First-principles data

| Crystal | Symmetry | System | Functional | Remark | Result |
|---|---|---|---|---|---|
| trigonal MgCd₂O₃ | P3̄m1, #164 | free carriers (electrons) | HSE06+SOC | - | absolute Seebeck coefficient S(T = 600 K) at doping level N = 1e+18 cm⁻³ -393 μV/K; absolute Seebeck coefficient S(T = 600 K) at doping level N = 1e+19 cm⁻³ -204 μV/K; absolute Seebeck coefficient S(T = 600 K) at doping level N = 1e+20 cm⁻³ -66 μV/K |
| trigonal CaAgAlF₆ | P3̄1c, #163 | free carriers (electrons) | HSE06+SOC | - | absolute Seebeck coefficient S(T = 600 K) at doping level N = 1e+18 cm⁻³ -517 μV/K; absolute Seebeck coefficient S(T = 600 K) at doping level N = 1e+19 cm⁻³ -320 μV/K; absolute Seebeck coefficient S(T = 600 K) at doping level N = 1e+20 cm⁻³ -143 μV/K |
| Si2SeS3 | Cm | holes | r²SCAN+SOC | - | absolute Seebeck coefficient S(T = 600 K) at doping level N = 1e+18 cm⁻³ 716 μV/K; absolute Seebeck coefficient S(T = 600 K) at doping level N = 1e+19 cm⁻³ 518 μV/K; absolute Seebeck coefficient S(T = 600 K) at doping level N = 1e+20 cm⁻³ 320 μV/K; absolute Seebeck coefficient S(T = 600 K) at doping level N = 1e+21 cm⁻³ 130 μV/K |
| orthorhombic NbSbO₄ | Pnna, #52 | free carriers (electrons) | r²SCAN+SOC | - | absolute Seebeck coefficient S(T = 600 K) at doping level N = 1e+18 cm⁻³ -715 μV/K; absolute Seebeck coefficient S(T = 600 K) at doping level N = 1e+19 cm⁻³ -517 μV/K; absolute Seebeck coefficient S(T = 600 K) at doping level N = 1e+20 cm⁻³ -320 μV/K; absolute Seebeck coefficient S(T = 600 K) at doping level N = 1e+21 cm⁻³ -141 μV/K |
| orthorhombic Ba₂Ge | Pnma, #62 | hole transport | HSE06+SOC | - | absolute Seebeck coefficient S(T = 600 K) at doping level N = 1e+18 cm⁻³ 154 μV/K; absolute Seebeck coefficient S(T = 600 K) at doping level N = 1e+19 cm⁻³ 315 μV/K; absolute Seebeck coefficient S(T = 600 K) at doping level N = 1e+20 cm⁻³ 159 μV/K; absolute Seebeck coefficient S(T = 600 K) at doping level N = 1e+21 cm⁻³ 92 μV/K |
| CuPtGaO4 | Imma | electrons | HSE06+SOC | - | absolute Seebeck coefficient S(T = 600 K) at doping level N = 1e+18 cm⁻³ -529 μV/K; absolute Seebeck coefficient S(T = 600 K) at doping level N = 1e+19 cm⁻³ -334 μV/K; absolute Seebeck coefficient S(T = 600 K) at doping level N = 1e+20 cm⁻³ -167 μV/K; absolute Seebeck coefficient S(T = 600 K) at doping level N = 1e+21 cm⁻³ -103 μV/K |
| YCuS2 | P212121 | electrons | r²SCAN+SOC | - | absolute Seebeck coefficient S(T = 600 K) at doping level N = 1e+18 cm⁻³ -542 μV/K; absolute Seebeck coefficient S(T = 600 K) at doping level N = 1e+19 cm⁻³ -346 μV/K; absolute Seebeck coefficient S(T = 600 K) at doping level N = 1e+20 cm⁻³ -172 μV/K; absolute Seebeck coefficient S(T = 600 K) at doping level N = 1e+21 cm⁻³ -93 μV/K |
| cubic Sm₃GaC | Pm3̄m, #221 | hole transport | r²SCAN+SOC | The undoped crystal's own electrons and holes change the coefficient by 10 μV/K or more up to 10²⁰ per cm³ at 300 K, up to 10²¹ at 600 K and up to 10²¹ at 900 K, and the second set's often at heavier doping and lower temperature too. Those values hang on the overlap, and on giving electrons and holes the same relaxation time. r2SCAN can close a real gap | absolute Seebeck coefficient S(T = 600 K) at doping level N = 1e+18 cm⁻³ 29 μV/K; absolute Seebeck coefficient S(T = 600 K) at doping level N = 1e+19 cm⁻³ 30 μV/K; absolute Seebeck coefficient S(T = 600 K) at doping level N = 1e+20 cm⁻³ 38 μV/K; absolute Seebeck coefficient S(T = 600 K) at doping level N = 1e+21 cm⁻³ 80 μV/K |
| orthorhombic Sr₃Rh₈B₆ | Fmmm, #69 | free carriers (electrons) | HSE06+SOC | - | absolute Seebeck coefficient S(T = 600 K) at doping level N = 1e+18 cm⁻³ 5 μV/K; absolute Seebeck coefficient S(T = 600 K) at doping level N = 1e+19 cm⁻³ 5 μV/K; absolute Seebeck coefficient S(T = 600 K) at doping level N = 1e+20 cm⁻³ 5 μV/K; absolute Seebeck coefficient S(T = 600 K) at doping level N = 1e+21 cm⁻³ 7 μV/K |
| β-sodium metavanadate | - | free carriers (electrons) | HSE06+SOC | The electrons are so heavy that they may hop rather than move in bands, which the calculation assumes | absolute Seebeck coefficient S(T = 600 K) at doping level N = 1e+18 cm⁻³ -850 μV/K; absolute Seebeck coefficient S(T = 600 K) at doping level N = 1e+19 cm⁻³ -652 μV/K; absolute Seebeck coefficient S(T = 600 K) at doping level N = 1e+20 cm⁻³ -454 μV/K; absolute Seebeck coefficient S(T = 600 K) at doping level N = 1e+21 cm⁻³ -256 μV/K |
| tetragonal Y₂Be₂GeO₇ | P4̄2₁m, #113 | free carriers (electrons) | r²SCAN+SOC | - | absolute Seebeck coefficient S(T = 600 K) at doping level N = 1e+18 cm⁻³ -506 μV/K; absolute Seebeck coefficient S(T = 600 K) at doping level N = 1e+19 cm⁻³ -310 μV/K; absolute Seebeck coefficient S(T = 600 K) at doping level N = 1e+20 cm⁻³ -133 μV/K; absolute Seebeck coefficient S(T = 600 K) at doping level N = 1e+21 cm⁻³ -28 μV/K |
| hexagonal zinc telluride | P6₃mc, #186 | hole transport | HSE06+SOC | - | absolute Seebeck coefficient S(T = 600 K) at doping level N = 1e+18 cm⁻³ 530 μV/K; absolute Seebeck coefficient S(T = 600 K) at doping level N = 1e+19 cm⁻³ 337 μV/K; absolute Seebeck coefficient S(T = 600 K) at doping level N = 1e+20 cm⁻³ 169 μV/K; absolute Seebeck coefficient S(T = 600 K) at doping level N = 1e+21 cm⁻³ 50 μV/K |